First-principles data

With AM05, we obtain for ordered CaAs0.25P1.75 (Cm, #8) (remark: doubtful: it includes the strain energy of another functional's geometry) an energy of mixing from CaAs2 and CaP2 in the P21/m structure of -7.199 meV/atom.